First-principles data

With r²SCAN, we obtain for Co2NiPtAl4 intermetallic [No. 166] a number of 3p electrons per aluminum atom in filled states of 2.4 and a mean energy of the filled aluminum 3p states measured from the Fermi level of -4.67 eV.